With HSE06 hybrid DFT, we obtain for ScAlO3 perovskite [Pnma] a computed least direct gap of 6.77 eV.

With r2SCAN meta-GGA, we obtain for tetragonal Ti-Pt compound TiPt₈ [I4/mmm] a phonon-limited resistivity at 300 K of 12.0 μΩ cm.

With r2SCAN meta-GGA, we obtain for orthorhombic V-W-Mo compound VW₁₄Mo [Cmmm] a states at the Fermi level per eV per atom of its element (V 3d) of 0.51, a states at the Fermi level per eV per atom of its element (W 5d) of 0.28 and a states at the Fermi level per eV per atom of its element (Mo 4d) of 0.30.

With r2SCAN meta-GGA, we obtain for hexagonal barium calcium nickel germanide (BaCaNi₄Ge₂) [P-6m2] a shear modulus of 32.6 GPa, a Young's modulus of 86.0 GPa, a Poisson ratio of 0.32, a density of 6.10 g/cm³, a hydrostatic bulk modulus of 74.7 GPa and a universal anisotropy index of 3.4.

With r2SCAN meta-GGA, we obtain for monoclinic nickel germanide (Ni₁₉Ge₁₂) [C2] a rms displacement along one axis at 298 K (Ni) of 0.086 Å and a rms displacement along one axis at 298 K (Ge) of 0.083 Å.

Calculations on orthorhombic Ta₃La₂O₈S₂ [Pnnm] with r2SCAN meta-GGA yield a rms displacement along one axis at 298 K (La) of 0.072 Å, a rms displacement along one axis at 298 K (Ta) of 0.060 Å, a rms displacement along one axis at 298 K (O) of 0.081 Å and a rms displacement along one axis at 298 K (S) of 0.080 Å.

Calculations on TiNbCo2Si4 [P-4m2] with DFT-LDA (remark: doubtful: it includes the strain energy of another functional's geometry) yield an energy of formation of -0.49 eV/atom.

With r2SCAN meta-GGA, we obtain for orthorhombic Sc-Ni-Al compound Sc₂Ni₃Al₅ [Cmc2₁] an electrons per atom (filled shells, Sc 3d) of 1.9, a band centre from the Fermi level (filled shells, Sc 3d) of -2.01 eV, an electrons per atom (filled shells, Ni 3d) of 8.9, a band centre from the Fermi level (filled shells, Ni 3d) of -2.19 eV, an electrons per atom (filled shells, Al 3p) of 2.4 and a band centre from the Fermi level (filled shells, Al 3p) of -3.28 eV.

With r2SCAN meta-GGA, we obtain for monoclinic copper iridium sulfide (CuIrS₂) [P2₁/m] an elastic constant (C44) of 12.5 GPa, an elastic constant (C55) of 13.1 GPa, an elastic constant (C66) of 53.9 GPa, an elastic constant (C15) of 1.8 GPa, an elastic constant (C25) of -1.9 GPa and an elastic constant (C35) of -0.2 GPa.

Calculations on tetragonal indium aluminum antimonide (In₃AlSb₄) [I-42m] with r2SCAN+rVV10 yield a mean phonon frequency (In) of 115 cm-1, a mean phonon frequency (Al) of 271 cm-1 and a mean phonon frequency (Sb) of 122 cm-1.

Calculations on monoclinic C₆H₉Cl₃O [P2₁/c] with r2SCAN+rVV10 yield an electron density of states mass of 13 m_e, an effective density of conduction states at 300 K of 1.1e+21 per cm³, a distance to the next conduction band of 0.00 eV, a hole density of states mass of 24 m_e, an effective density of valence states at 300 K of 2.9e+21 per cm³ and a distance to the next valence band of 0.00 eV.

With r2SCAN+rVV10, against HSE06's band edges, we obtain for an interstitial chlorine atom (Clᵢ) in anti-Ruddlesden–Popper Bi₂Ca₄O a defect's donor level, below the conduction-band bottom of 1.07 eV, a defect's acceptor level, above the valence-band top of 0.36 eV and a defect's deepest level, from the nearer band edge of 0.36 eV.

With r2SCAN shifted to the HSE06 gap, we obtain for trigonal thallium neptunium titanium oxide (TlNpTiO₆) [P312] a computed onset above band gap of 0.06 eV, an onset of direct absorption at 10 per μm of 3.08 eV, a direct absorption at 589 nm of 0.00 per μm and an efficiency of an ideal solar cell 0.5 μm thick by direct absorption of 13.5 %.

Calculations on cristobalite-type BPO4 [I-4] with derived from HSE06, and from the study of self-trapping (r2SCAN, with the carrier's self-interaction removed), with any spin-orbit correction yield a computed band gap, with any spin-orbit shift, less the depth of the self-trapped hole's level of 6.98 eV.

Calculations on n-type carriers in cubic barium platinum arsenide (BaPtAs) [P2₁3] with HSE06 + spin-orbit coupling yield a Seebeck coefficient at 300 K (doping 1e+18 per cm³) of 21 μV/K, a Seebeck coefficient at 300 K (doping 1e+19 per cm³) of 21 μV/K, a Seebeck coefficient at 300 K (doping 1e+20 per cm³) of 17 μV/K and a Seebeck coefficient at 300 K (doping 1e+21 per cm³) of -29 μV/K.

Calculations on trigonal sodium lithium plutonium bromide (NaLiPuBr₆) [P-31c] with r2SCAN+U yield a net moment of 0.44 μB/atom.

With r2SCAN meta-GGA, we obtain for L21 InPd₂Tm a states at the Fermi level of 0.45 per eV per atom.

Calculations on hexagonal yttrium niobium boride (YNb₂B₆) [P6/mmm] with HSE06 hybrid DFT (remark: doubtful: it includes the strain energy of another functional's geometry) yield an energy of formation of -0.78 eV/atom.

With r2SCAN meta-GGA, we obtain for tetragonal K₂SeCl₄I₂ [I4/mmm] a mean electron mass of 0.40 m_e.

Calculations on monoclinic SrGeRuO₅ [C2/c] with r2SCAN shifted to the HSE06 gap yield a refractive index at long wavelengths of 2.34, an electronic permittivity of 5.47, a refractive index at 589 nm of 2.67, a birefringence at long wavelengths of 0.844, a birefringence at 589 nm of 1.398 and an onset of direct absorption at 1 per μm of 2.33 eV.

With r2SCAN meta-GGA, we obtain for hexagonal zirconium ruthenium carbide (ZrRuC) [P-62m] a states at the Fermi level of 0.45 per eV per atom.

With r2SCAN meta-GGA, we obtain for the (103) surface of La4Sn2O [I4/mmm] (ending in half a plane of La over La and Sn) an outer atoms move out from slab middle (La) of -0.02 Å.

Calculations on CsRbMoSe4 [P21/m] with r2SCAN+rVV10 yield an electrons per atom (filled shells, Cs 5p) of 6.0, a band centre from the valence band top (filled shells, Cs 5p) of -7.78 eV, an electrons per atom (filled shells, Rb 4p) of 6.0, a band centre from the valence band top (filled shells, Rb 4p) of -10.25 eV, an electrons per atom (filled shells, Mo 4d) of 5.0 and an electrons per atom (filled shells, Se 4p) of 4.6.

With r2SCAN+rVV10 with HSE06 band edges, we obtain for the Sr₂NBr(10-14)/LaSeF(10-10) heterointerface a valence offset (film less substrate) of 0.658 eV and a conduction offset (film less substrate) of 1.09 eV.